Computed values

At the DFT (r2SCAN) level, AlSnTe (R$\bar{3}$m) shows a volume of the conventional unit cell (hexagonal axes) of 603.9 Å³ and a number of formula units Z of 6.
According to PBEsol+D3(BJ), CdZnS2 (R3m) has a volume of the unit cell (hexagonal axes) of 258.7 Å³ and a number of formula units Z of 3.
At the optB86b-vdW level, Sn$_4$Ge$_6$S$_2$TeSe$_7$ (Pm) shows a cell volume V of 493.9 Å³ and a number of atoms in the cell of 20.
According to DFT (r2SCAN), KCuNb2O6 (C2/m) has a cell volume V (40 atoms) of 600.4 Å³.